Computed values

r²SCAN gives orthorhombic GaAu7Ge2 [Cmmm] a density of 13.6 g/cm³. r²SCAN+U gives LiAc3Cr2O9 [C2] an energy above hull of 0.0 meV/atom, a density of 8.62 g/cm³ and a formation energy with spin-orbit coupling of -3.047 eV/atom.